Simulation summary

Mg5ZnTe6 (space group P-31m) by r2SCAN meta-GGA => volume of the unit cell (12 atoms) 311.0 Å³, volume per atom 25.91 Å³
LaAg6Cd5 (space group I41/a) by r2SCAN meta-GGA => volume of the unit cell (Z = 4) 996.0 Å³
Sr3PbTi2O9 (space group P-3m1) by MACE-MPA-0 (machine-learned potential) => volume of the unit cell 199.7 Å³, number of atoms in the cell 15
CoPt3Cu3 (space group Imm2) by SevenNet-l3i5 (machine-learned potential) => volume of the unit cell 188.7 Å³, number of atoms in the cell 14
BaZn6Al2 (space group R-3m) by r2SCAN meta-GGA => volume of the unit cell (hexagonal axes, Z = 3) 513.3 Å³, volume per atom 19.01 Å³
β-OsP4 (space group P-1) by MACE-MPA-0 (machine-learned potential) => volume of the unit cell (15 atoms) 232.9 Å³
TiWGe2Si2 (space group F222) by BEEF-vdW => volume of the unit cell (Z = 4) 355.4 Å³
TiNi2Al2 (space group R3m) by EAM (force field) => volume of the unit cell (hexagonal axes) 221.9 Å³, number of formula units Z 3, volume per atom 14.79 Å³
ScInTa2O8 (space group Cm) by MACE-MPA-0 (machine-learned potential) => volume of the unit cell 319.1 Å³, number of atoms in the cell 24, volume per atom 13.30 Å³
antifluorite Li2S (space group Fm-3m) by PBE+D3(BJ) => volume of the unit cell 172.4 Å³, number of formula units Z 4
PbHg2SSe2 (space group P3m1) by vdW-DF-cx => volume of the unit cell 145.6 Å³, number of atoms in the cell 6
laffittite (AgHgAsS3) by SevenNet-l3i5 (machine-learned potential) => volume of the unit cell (Z = 4) 572.7 Å³
K2CdTiO4 (space group I-4) by r2SCAN meta-GGA => volume of the unit cell (16 atoms) 277.1 Å³
Sc4Te7Se (space group Cm) by BEEF-vdW => volume of the unit cell 650.6 Å³, number of formula units Z 2, volume per atom 27.11 Å³
SrMn9P5 (space group P63/mmc) by DFT (PBE) => volume of the unit cell (30 atoms) 402.0 Å³, volume per atom 13.40 Å³
PdCrS2 (space group R-3m) by r2SCAN meta-GGA => volume of the unit cell (hexagonal axes) 209.8 Å³, number of atoms in the cell 12
Zr5Ti3Pd2Au2 (space group Imm2) by HSE06 hybrid DFT => volume of the unit cell 457.7 Å³, number of formula units Z 2, volume per atom 19.07 Å³
MgTiN2 (space group Cm) by r2SCAN meta-GGA => volume of the unit cell 78.24 Å³, number of formula units Z 2
ZrInAl2 (space group P4/mmm) by optB88-vdW => volume of the unit cell 76.49 Å³, number of atoms in the cell 4
Pb3SnS4 (space group R-3m) by BEEF-vdW => volume of the unit cell (hexagonal axes) 654.2 Å³, number of formula units Z 3
Sc3Co2Ge7 (space group Cmmm) by r2SCAN meta-GGA => volume of the unit cell (Z = 2) 400.6 Å³
SnSb (tin antimonide) (space group P6/mmm) by r2SCAN meta-GGA => volume of the unit cell (Z = 1) 56.30 Å³
Ge3Si3N8 (space group Pm) by DFT-LDA => volume of the unit cell (14 atoms) 158.0 Å³
Ca2SnTe3 (space group C2/m) by HSE06 hybrid DFT => volume of the unit cell (Z = 2) 391.6 Å³